First-principles data

Calculations on Ti6CN3 in P21/m with DFT-r2SCAN yield a volume of the unit cell (Z = 2) of 222.7 Å³.